{"compound": "La2Cu3ZnGa4", "space_group": "P-4m2", "method": "r2SCAN meta-GGA", "formation energy from the elements [eV/atom]": -0.51}
{"compound": "Mn3PdNi4", "space_group": "I4/mmm", "method": "vdW-DF2", "remark": "doubtful: it includes the strain energy of another functional's geometry", "formation energy from the elements [eV/atom]": 0.09}
{"compound": "HfIr2Zn", "space_group": "P4/mmm", "method": "r2SCAN meta-GGA", "formation energy from the elements [eV/atom]": -0.77}
{"compound": "Ca3La2Ag3IrF18", "space_group": "Pm", "method": "PBE0", "formation energy from the elements [eV/atom]": -3.09}
{"compound": "PdAg2", "space_group": "C2/m", "method": "r2SCAN meta-GGA", "formation energy from the elements [eV/atom]": -0.07}
{"compound": "ordered ZrSnS3.5Se0.5", "space_group": "Cm", "method": "r2SCAN meta-GGA", "formation energy from the elements [eV/atom]": -1.06}
{"compound": "Mg3SnBr3", "space_group": "Pm-3m", "method": "DFT (PBEsol)", "formation energy from the elements [eV/atom]": -0.75}
{"compound": "MnRuRhAl", "space_group": "F-43m", "method": "r2SCAN meta-GGA", "formation energy from the elements [eV/atom]": -0.66}
{"compound": "Zr5Hg2Pb2C2N2", "space_group": "P-3m1", "method": "r2SCAN meta-GGA", "formation energy from the elements [eV/atom]": -1.00}
{"compound": "MgCoCuZn2As3", "space_group": "P-3m1", "method": "r2SCAN+rVV10", "formation energy from the elements [eV/atom]": -0.16}
{"compound": "YAl", "space_group": "Cmcm", "method": "DFT (PBEsol)", "formation energy from the elements [eV/atom]": -0.42}
{"compound": "TaPd", "space_group": "R-3m", "method": "SevenNet-0 (machine-learned potential)", "formation energy from the elements [eV/atom]": -0.12}
{"compound": "Yb5Co4Ge10", "space_group": "P4/mbm", "method": "r2SCAN meta-GGA", "formation energy from the elements [eV/atom]": -0.52}
{"compound": "ReTiSe4", "space_group": "Cmmm", "method": "r2SCAN meta-GGA", "formation energy from the elements [eV/atom]": -0.52}
{"compound": "ordered Zr0.5Ti0.5Sb", "space_group": "R-3m", "method": "PET-OMat-S (machine-learned potential)", "formation energy from the elements [eV/atom]": -0.42}
{"compound": "Ba2Ag5Au3", "space_group": "Ibam", "method": "r2SCAN meta-GGA", "formation energy from the elements [eV/atom]": -0.36}